Calculations on TiNbCu₂ intermetallic in No. 10 with SevenNet-l3i5 (machine-learned potential) yield a cell volume V (8 atoms) of 117.2 Å³.

With r2SCAN+rVV10, we obtain for copper indium diselenide in No. 121 a cell volume V (Z = 4) of 409.8 Å³.

Calculations on the silver zirconium fluoride Ag₃ZrF₇ in No. 160 with r²SCAN yield a cell volume V (hexagonal axes) of 464.3 Å³ and a number of atoms in the cell of 33.

Calculations on FeCoNi intermetallic in No. 156 with PET-OMat-S (machine-learned potential) yield a cell volume V of 33.27 Å³ and a number of atoms in the cell of 3.

Calculations on the zinc cobalt fluoride ZnCoF₆ in No. 148 with r2SCAN+U yield a cell volume V (hexagonal axes) of 270.0 Å³ and a number of formula units Z of 3.

Calculations on AgBaSeF in No. 129 with HSE06 yield a cell volume V (8 atoms) of 181.2 Å³.

Calculations on TaTiMo₂ intermetallic in No. 10 with MACE-MPA-0 (machine-learned potential) yield a cell volume V of 65.57 Å³, a number of atoms in the cell of 4 and a volume per atom of 16.39 Å³.

Calculations on C₆F₄I₂ in No. 14 with HSE06+D3 yield a cell volume V of 449.4 Å³ and a number of atoms in the cell of 24.